orthorhombic NbCrGe [Pnma] by r²SCAN -> product of resistivity and electron mean free path along the least favourable axis 62.4 ×10⁻¹⁶ Ω m²
monoclinic CsK(OH)I [P2_1/m] by r2SCAN+rVV10 shifted to the HSE06 gap -> real part of the refractive index for E ∥ b at 589 nm 1.71, refractive index (589 nm, 42° from c) 1.72, refractive index for 589 nm light polarised at an angle of 23° to the a-axis 1.72
hexagonal YNbN2 [P6_3/mmc], electron transport by HSE06+SOC -> Seebeck coefficient α for a doping density of 1e+18/cm³ at 600 K -167 μV/K, Seebeck coefficient α for a doping density of 1e+19/cm³ at 600 K -351 μV/K, Seebeck coefficient α for a doping density of 1e+20/cm³ at 600 K -177 μV/K, Seebeck coefficient α for a doping density of 1e+21/cm³ at 600 K -68 μV/K
Cs2TlLuF6 [Fm-3m] by r²SCAN -> ΔH_f -3.3 eV per atom
vacancy-ordered double perovskite Cs2PtBr6 by r2SCAN+rVV10 -> one-dimensional rms displacement of Cs atoms at 0 K 0.049 Å, one-dimensional rms displacement of Pt atoms at 0 K 0.034 Å, one-dimensional rms displacement of Br atoms at 0 K 0.051 Å
monoclinic SrBe2F6 [C2/c] by r²SCAN -> VB1–VB2 splitting 0.00 eV
hexagonal CaHgSn [P6_3mc] by HSE -> calculated E_gap with SO coupling 0.00 eV
Rh2PtZn3 [P4/mmm] by r²SCAN -> Rh 4d PDOS at E_F (states/eV/Rh atom) 0.62, Pt 5d PDOS at E_F (states/eV/Pt atom) 0.21, Zn 3d PDOS at E_F (states/eV/Zn atom) 0.015